DFT results

| crystal | space group | system | theory | result |
|---|---|---|---|---|
| GaAs–InₓAl₁₋ₓP (x = 0.9375) heterointerface, coherently strained to (001)-oriented Al₀.₄₃₇₅Ga₀.₅₆₂₅As | - | - | HSE06 + spin-orbit coupling | electron barrier from the first layer into the second layer -0.062 eV; hole barrier from the first layer into the second layer 0.347 eV; calculated E_g(first layer) 1.290 eV; calculated E_g(second layer) 1.575 eV |
| RbAgHfF₆ | P3̄1c, #163 | - | DFT-r2SCAN | formation enthalpy -3.2 eV per atom |
| Rb₂LiTaSe₄ | Fddd, #70 | - | r²SCAN+rVV10 | electric field gradient V_zz at Rb 1.67 ×10²¹ V/m²; asymmetry parameter of the electric field gradient at Rb 0.30; magnitude of the Rb quadrupole coupling constant 5.39 MHz; highest pure quadrupole resonance frequency of rubidium 2.74 MHz; electric field gradient V_zz at Li -0.046 ×10²¹ V/m²; asymmetry parameter of the electric field gradient at Li 0.41 |
| RbBiS₂ | R3m, #160 | - | TM | average electron effective mass 0.25 m_e |
| HgSnS3 | P21/m | - | r²SCAN+rVV10 | phonon MFP at 50% of cumulative κ_L at room temperature from the Boltzmann transport equation with r2SCAN 10.0 nm; κ_L (avg., isotopically pure, 300 K, r2SCAN-BTE) 1.55 W/m-K; fractional four-phonon contribution to the inverse lifetime of heat-carrying phonons at room temperature from Boltzmann transport theory at the r2SCAN level 18.3 %; lattice thermal conductivity along the most conductive direction at room temperature (BTE, r2SCAN) 2.80 W/m-K |
| SrSeO4 | Ia-3d | - | DFT-PBEsol | bulk modulus K 45 GPa |
| YSc₂GaN₄ | Cmmm, #65 | -2.4% (001) biaxial strain | DFT-PBEsol | average volume per atom 11 Å^3/atom |
| CaNi₂Ge | Pmmn, #59 | - | DFT-r2SCAN | mean Bader charge on calcium atoms 1.40 e; mean Bader charge on nickel atoms -0.49 e; mean Bader charge on germanium atoms -0.43 e |